* AlIn₂As₃ (No. 119): HSE06 with spin–orbit coupling undoped electrical conductivity over relaxation time along the a axis at 600 K 0.00012 ×10¹⁸ per Ω m s, undoped electrical conductivity over relaxation time along the a axis at 900 K 0.0069 ×10¹⁸ per Ω m s, ratio of c-axis electrical conductivity to relaxation time at 600 K without doping 9.4e-05 ×10¹⁸ per Ω m s, ratio of c-axis electrical conductivity to relaxation time at 900 K without doping 0.0054 ×10¹⁸ per Ω m s
* ordered ZnTe₀.₈Se₀.₂ (No. 156): HSE06 with spin–orbit coupling undoped electrical conductivity over relaxation time at 600 K 1.4e-05 ×10¹⁸ per Ω m s, undoped electrical conductivity over relaxation time at 900 K 0.0012 ×10¹⁸ per Ω m s
* RuLa₃I₃ (No. 11): r²SCAN with spin–orbit coupling (remark: The undoped crystal's own electrons and holes change the coefficient by 10 μV/K or more up to 10²⁰ per cm³ at 300 K, up to 10²⁰ at 600 K and up to 10²¹ at 900 K, and the second set's often at heavier doping and lower temperature too. Those values hang on the overlap, and on giving electrons and holes the same relaxation time. r2SCAN can close a real gap. HSE06 gives these bands a gap of 0.14 eV) σ/τ in the direction of maximum conductivity at zero doping and T = 300 K 31 ×10¹⁸ per Ω m s, σ/τ in the direction of maximum conductivity at zero doping and T = 600 K 59 ×10¹⁸ per Ω m s, σ/τ in the direction of maximum conductivity at zero doping and T = 900 K 79 ×10¹⁸ per Ω m s, undoped conductivity-to-relaxation-time ratio in the second most conductive principal direction at 300 K 1.5 ×10¹⁸ per Ω m s, undoped conductivity-to-relaxation-time ratio in the second most conductive principal direction at 600 K 2.8 ×10¹⁸ per Ω m s, undoped conductivity-to-relaxation-time ratio in the second most conductive principal direction at 900 K 4.0 ×10¹⁸ per Ω m s
* Ag2SnTe2Se (Cmc21): HSE06 with spin–orbit coupling undoped electrical conductivity over relaxation time along the a axis at 300 K 0.00044 ×10¹⁸ per Ω m s, undoped electrical conductivity over relaxation time along the a axis at 600 K 0.054 ×10¹⁸ per Ω m s, undoped electrical conductivity over relaxation time along the a axis at 900 K 0.30 ×10¹⁸ per Ω m s, σbb/τ at zero doping and T = 300 K 0.00072 ×10¹⁸ per Ω m s, σbb/τ at zero doping and T = 600 K 0.084 ×10¹⁸ per Ω m s, σbb/τ at zero doping and T = 900 K 0.46 ×10¹⁸ per Ω m s